Q: What does r2SCAN meta-GGA give for Sr6N3H2Cl (P-3m1, #164)?
A: The 2p orbital population per N atom (occupied states) is 4.9, the normalized first moment of the occupied N 2p projected density of states about the VBM is -0.31 eV, the 1s orbital population per H atom (occupied states) is 1.6, the normalized first moment of the occupied H 1s projected density of states about the VBM is -3.03 eV, the 3p orbital population per Cl atom (occupied states) is 5.7 and the normalized first moment of the occupied Cl 3p projected density of states about the VBM is -4.85 eV.

Q: What does r2SCAN meta-GGA give for CrMnIr2 (P4/mmm, #123)?
A: The 3d orbital population per Cr atom (occupied states) is 5.0, the occupied Cr 3d band center relative to the Fermi level is -2.13 eV, the 3d orbital population per Mn atom (occupied states) is 5.6, the occupied Mn 3d band center relative to the Fermi level is -2.81 eV, the 5d orbital population per Ir atom (occupied states) is 8.0 and the occupied Ir 5d band center relative to the Fermi level is -3.28 eV.

Q: What does r2SCAN meta-GGA give for Sr2Cu4SnGe3 (P-4m2, #115)?
A: The 4s orbital population per Ge atom (occupied states) is 1.6, the occupied Ge 4s band center relative to the Fermi level is -8.47 eV, the 4p orbital population per Ge atom (occupied states) is 3.5 and the occupied Ge 4p band center relative to the Fermi level is -2.70 eV.

Task: estimate the r2SCAN meta-GGA result for Sc3Rh2PdGa3 (P-62m).
Answer: 3d orbital population per Sc atom (occupied states) 1.8, occupied Sc 3d band center relative to the Fermi level -2.19 eV, 4d orbital population per Rh atom (occupied states) 8.4, occupied Rh 4d band center relative to the Fermi level -2.60 eV, 4d orbital population per Pd atom (occupied states) 9.2 and occupied Pd 4d band center relative to the Fermi level -3.80 eV

Q: What does r2SCAN meta-GGA give for Ni14GeSb (P4/mmm, #123)?
A: The 5s orbital population per Sb atom (occupied states) is 1.6, the occupied Sb 5s band center relative to the Fermi level is -11.22 eV, the 5p orbital population per Sb atom (occupied states) is 3.6 and the occupied Sb 5p band center relative to the Fermi level is -5.56 eV.

Task: estimate the r2SCAN meta-GGA result for Er5Pt2Bi (I4/mcm, #140).
Answer: 5d orbital population per Er atom (occupied states) 2.0, occupied Er 5d band center relative to the Fermi level -2.26 eV, 5d orbital population per Pt atom (occupied states) 8.9, occupied Pt 5d band center relative to the Fermi level -3.84 eV, 6s orbital population per Bi atom (occupied states) 1.6 and occupied Bi 6s band center relative to the Fermi level -11.48 eV

Task: estimate the r2SCAN+U result for Rb4U3Si4O17 (C2/m).
Answer: 4p orbital population per Rb atom (occupied states) 6.0, normalized first moment of the occupied Rb 4p projected density of states about the VBM -11.47 eV, 6d orbital population per U atom (occupied states) 1.5, normalized first moment of the occupied U 6d projected density of states about the VBM -5.34 eV, 5f orbital population per U atom (occupied states) 2.6 and normalized first moment of the occupied U 5f projected density of states about the VBM -2.37 eV

Q: What does r2SCAN+rVV10 give for K3YPu2S6 (C2/m)?
A: The 3p orbital population per S atom (occupied states) is 4.8 and the normalized first moment of the occupied S 3p projected density of states about the VBM is -2.78 eV.

Task: estimate the r2SCAN+rVV10 result for ScSAt (Pmmn, #59).
Answer: 3d orbital population per Sc atom (occupied states) 1.6, 3p orbital population per S atom (occupied states) 4.8, normalized first moment of the occupied S 3p projected density of states about the VBM -2.99 eV, 6p orbital population per At atom (occupied states) 5.3 and normalized first moment of the occupied At 6p projected density of states about the VBM -1.71 eV

Task: estimate the r2SCAN meta-GGA result for Ga5Sn (Cmmm, #65).
Answer: 4s orbital population per Ga atom (occupied states) 1.3, occupied Ga 4s band center relative to the Fermi level -5.19 eV, 4p orbital population per Ga atom (occupied states) 1.8, occupied Ga 4p band center relative to the Fermi level -4.30 eV, 5s orbital population per Sn atom (occupied states) 1.4 and occupied Sn 5s band center relative to the Fermi level -6.47 eV

Q: What does r2SCAN meta-GGA give for Y3Fe6Al2 (Im-3m, #229)?
A: The 4d orbital population per Y atom (occupied states) is 2.3, the occupied Y 4d band center relative to the Fermi level is -1.95 eV, the 3d orbital population per Fe atom (occupied states) is 6.7, the occupied Fe 3d band center relative to the Fermi level is -2.47 eV, the 3p orbital population per Al atom (occupied states) is 2.6 and the occupied Al 3p band center relative to the Fermi level is -2.71 eV.

Q: What does r2SCAN+rVV10 give for Ag2CdGeTe2Se2 (C2, #5)?
A: The 4p orbital population per Ge atom (occupied states) is 2.3, the 5s orbital population per Te atom (occupied states) is 1.8, the normalized first moment of the occupied Te 5s projected density of states about the VBM is -11.24 eV, the 5p orbital population per Te atom (occupied states) is 4.6, the normalized first moment of the occupied Te 5p projected density of states about the VBM is -2.60 eV and the 4p orbital population per Se atom (occupied states) is 4.7.

Task: estimate the r2SCAN+rVV10 result for C11H5AuCl2F5N (P-1).
Answer: 2p orbital population per N atom (occupied states) 3.6, normalized first moment of the occupied N 2p projected density of states about the VBM -4.98 eV, 1s orbital population per H atom (occupied states) 0.7, normalized first moment of the occupied H 1s projected density of states about the VBM -5.79 eV, 5d orbital population per Au atom (occupied states) 9.0 and normalized first moment of the occupied Au 5d projected density of states about the VBM -3.60 eV

Q: What does r2SCAN meta-GGA give for ScAg2Zn (I-4m2)?
A: The 3d orbital population per Sc atom (occupied states) is 2.1, the occupied Sc 3d band center relative to the Fermi level is -1.96 eV, the 4d orbital population per Ag atom (occupied states) is 9.8, the occupied Ag 4d band center relative to the Fermi level is -5.24 eV, the 3d orbital population per Zn atom (occupied states) is 10 and the occupied Zn 3d band center relative to the Fermi level is -7.56 eV.

Q: What does r2SCAN meta-GGA give for Ni3VSeS3 (R3m, #160)?
A: The 3d orbital population per Ni atom (occupied states) is 8.7, the occupied Ni 3d band center relative to the Fermi level is -2.01 eV, the 3d orbital population per V atom (occupied states) is 4.0, the occupied V 3d band center relative to the Fermi level is -2.78 eV, the 4p orbital population per Se atom (occupied states) is 4.5 and the occupied Se 4p band center relative to the Fermi level is -3.82 eV.

Q: What does r2SCAN+rVV10 give for BaLaCuSe3 (Cmcm, #63)?
A: The 5p orbital population per Ba atom (occupied states) is 6.0, the normalized first moment of the occupied Ba 5p projected density of states about the VBM is -12.87 eV, the 5d orbital population per La atom (occupied states) is 1.9, the 4f orbital population per La atom (occupied states) is 0.2, the normalized first moment of the occupied La 4f projected density of states about the VBM is -1.34 eV and the 3d orbital population per Cu atom (occupied states) is 9.8.

Task: estimate the r2SCAN meta-GGA result for Cu5Si2S7 (C2, #5).
Answer: 3d orbital population per Cu atom (occupied states) 9.7, occupied Cu 3d band center relative to the Fermi level -2.02 eV, 3p orbital population per Si atom (occupied states) 2.2, 3p orbital population per S atom (occupied states) 4.8 and occupied S 3p band center relative to the Fermi level -4.28 eV

Task: estimate the r2SCAN meta-GGA result for ScZrGaAl (P2/m, #10).
Answer: 4p orbital population per Ga atom (occupied states) 2.3, occupied Ga 4p band center relative to the Fermi level -2.65 eV, 3p orbital population per Al atom (occupied states) 2.3 and occupied Al 3p band center relative to the Fermi level -2.65 eV

Q: What does r2SCAN meta-GGA give for Ca2Pd3CuAs4 (P-4m2)?
A: The 4d orbital population per Pd atom (occupied states) is 9.3, the occupied Pd 4d band center relative to the Fermi level is -3.63 eV, the 3d orbital population per Cu atom (occupied states) is 9.8, the occupied Cu 3d band center relative to the Fermi level is -2.97 eV, the 4s orbital population per As atom (occupied states) is 1.7 and the occupied As 4s band center relative to the Fermi level is -11.32 eV.

Task: estimate the r2SCAN meta-GGA result for Li2PbUO6 (R3, #146).
Answer: 6s orbital population per Pb atom (occupied states) 1.0, normalized first moment of the occupied Pb 6s projected density of states about the VBM -6.83 eV, 6p orbital population per Pb atom (occupied states) 0.9, normalized first moment of the occupied Pb 6p projected density of states about the VBM -3.58 eV, 6d orbital population per U atom (occupied states) 1.7 and normalized first moment of the occupied U 6d projected density of states about the VBM -3.17 eV

Task: estimate the r2SCAN+rVV10 result for Cs2PtAs (Amm2, #38).
Answer: 5p orbital population per Cs atom (occupied states) 5.9, occupied Cs 5p band center relative to the Fermi level -10.17 eV, 5d orbital population per Pt atom (occupied states) 9.2, occupied Pt 5d band center relative to the Fermi level -2.65 eV, 4s orbital population per As atom (occupied states) 1.7 and occupied As 4s band center relative to the Fermi level -10.80 eV

Q: What does r2SCAN meta-GGA give for Ta3V2Ge3 (P63/mcm)?
A: The 4p orbital population per Ge atom (occupied states) is 3.0 and the occupied Ge 4p band center relative to the Fermi level is -4.09 eV.

Q: What does r2SCAN meta-GGA give for Mg2Co5SiB2 (P4/mbm, #127)?
A: The 3d orbital population per Co atom (occupied states) is 8.0, the occupied Co 3d band center relative to the Fermi level is -1.99 eV, the 3p orbital population per Si atom (occupied states) is 3.1, the occupied Si 3p band center relative to the Fermi level is -4.59 eV, the 2p orbital population per B atom (occupied states) is 2.8 and the occupied B 2p band center relative to the Fermi level is -4.48 eV.

Task: estimate the r2SCAN meta-GGA result for La2Pt5Al3 (Ibam, #72).
Answer: 3p orbital population per Al atom (occupied states) 2.0 and occupied Al 3p band center relative to the Fermi level -3.55 eV

Task: estimate the r2SCAN meta-GGA result for Ta2VRu (Fm-3m).
Answer: 5d orbital population per Ta atom (occupied states) 3.9, occupied Ta 5d band center relative to the Fermi level -2.51 eV, 3d orbital population per V atom (occupied states) 4.0, occupied V 3d band center relative to the Fermi level -1.37 eV, 4d orbital population per Ru atom (occupied states) 7.2 and occupied Ru 4d band center relative to the Fermi level -3.29 eV

Q: What does r2SCAN meta-GGA give for Zr4Ta2In3N3 (C2/c, #15)?
A: The 5p orbital population per In atom (occupied states) is 2.2, the occupied In 5p band center relative to the Fermi level is -3.28 eV, the 2p orbital population per N atom (occupied states) is 4.0 and the occupied N 2p band center relative to the Fermi level is -6.15 eV.

Task: estimate the r2SCAN meta-GGA result for Ti2FeCoIr2In2 (P-4m2, #115).
Answer: 5d orbital population per Ir atom (occupied states) 8.1, occupied Ir 5d band center relative to the Fermi level -3.01 eV, 5s orbital population per In atom (occupied states) 1.2, occupied In 5s band center relative to the Fermi level -6.99 eV, 5p orbital population per In atom (occupied states) 2.6 and occupied In 5p band center relative to the Fermi level -3.59 eV

Task: estimate the r2SCAN+rVV10 result for Sb2XeF14 (P-1, #2).
Answer: 5s orbital population per Sb atom (occupied states) 0.6, normalized first moment of the occupied Sb 5s projected density of states about the VBM -7.43 eV, 5p orbital population per Sb atom (occupied states) 0.8, normalized first moment of the occupied Sb 5p projected density of states about the VBM -4.04 eV, 5p orbital population per Xe atom (occupied states) 3.3 and normalized first moment of the occupied Xe 5p projected density of states about the VBM -4.29 eV

Q: What does r2SCAN meta-GGA give for Sn4P3 (R-3m)?
A: The 5s orbital population per Sn atom (occupied states) is 1.6, the occupied Sn 5s band center relative to the Fermi level is -6.58 eV, the 5p orbital population per Sn atom (occupied states) is 2.1, the 3p orbital population per P atom (occupied states) is 3.7 and the occupied P 3p band center relative to the Fermi level is -3.53 eV.

Task: estimate the r2SCAN meta-GGA result for Nb2VIr (Ama2, #40).
Answer: 4d orbital population per Nb atom (occupied states) 4.3, occupied Nb 4d band center relative to the Fermi level -2.55 eV, 3d orbital population per V atom (occupied states) 3.8, occupied V 3d band center relative to the Fermi level -1.78 eV, 5d orbital population per Ir atom (occupied states) 7.8 and occupied Ir 5d band center relative to the Fermi level -3.71 eV

Q: What does r2SCAN+rVV10 give for hcp argon (P63/mmc, #194)?
A: The 3p orbital population per Ar atom (occupied states) is 6.0 and the normalized first moment of the occupied Ar 3p projected density of states about the VBM is -0.59 eV.

Q: What does r2SCAN+rVV10 give for C18H24N4O8S2 (P-1, #2)?
A: The 2p orbital population per N atom (occupied states) is 3.6, the normalized first moment of the occupied N 2p projected density of states about the VBM is -6.39 eV, the 3p orbital population per S atom (occupied states) is 1.5 and the normalized first moment of the occupied S 3p projected density of states about the VBM is -6.70 eV.